Calculated properties

Cu2InAlSeS3 (P1)
functional: GAM
cell volume: 175.8 Å³
number of formula units Z: 1

PtCuAl (P-3m1)
functional: DFT-r2SCAN
cell volume (6 atoms): 81.76 Å³

Al$_2$ZrSr$_2$BaO$_9$ (P-3m1)
functional: r2SCAN+SOC
unit cell volume: 184.5 Å³
number of formula units Z: 1

Na-In-Sn-Pb compound Na$_2$In$_3$Sn$_2$Pb (Pmmm)
functional: PET-MAD-S 1.6 (machine-learned potential)
unit cell volume (Z = 1): 209.2 Å³

In3P2Sb (I4/mmm)
functional: DFT-HSE06
volume of the unit cell (12 atoms): 278.0 Å³

C15 Laves phase Ir$_2$Ce
functional: PET-OMat (a learned potential that was trained on PBE), at its own relaxed structure and not DFT's
conventional cell volume: 441.6 Å³
number of formula units Z: 8

strontium cerium oxide (Sr$_2$Ce$_2$O$_5$) (Cmcm)
functional: DFT-r2SCAN
unit cell volume: 611.3 Å³
number of atoms in the cell: 36

Sb2Te3 (P-3m1)
functional: HSE06+D3
unit cell volume (5 atoms): 165.4 Å³

Li-La compound Li$_3$La (Fm-3m)
functional: SCAN
volume of the unit cell: 423.4 Å³
number of formula units Z: 4

cobalt nickel silicide (Co$_3$NiSi$_4$) (R3)
functional: DFT-PBE
cell volume (hexagonal axes, 24 atoms): 263.8 Å³

Sn$_2$Ca$_2$TeSeO$_{12}$ (C2)
functional: MACE-MPA-0 (machine-learned potential)
unit cell volume: 490.5 Å³
number of atoms in the cell: 36

cubic silver oxide (Pn-3m)
functional: PET-OMat-S (machine-learned potential)
unit cell volume (6 atoms): 111.4 Å³
volume per atom: 18.57 Å³

lanthanum gold germanide (La$_4$Au$_3$Ge) (Pmm2)
functional: DFT-HSE06
unit cell volume: 223.7 Å³
number of formula units Z: 1

VScB$_2$O$_6$ (R-3)
functional: DFT-PBEsol
volume of the conventional unit cell (hexagonal axes): 281.5 Å³
number of formula units Z: 3

Ir-Al compound Ir$_4$Al$_5$ (P-1)
functional: DFT-r2SCAN
volume of the conventional unit cell: 129.4 Å³
number of formula units Z: 1

Hf2Ta5Pd (P4/mmm)
functional: DFT-PBE
unit-cell volume: 149.5 Å³
number of formula units Z: 1